First-principles data

[DFT-PBEsol] Ba4Cl5Sb (Immm) (remark: doubtful): orientationally averaged refractive index in the long-wavelength limit = 2.054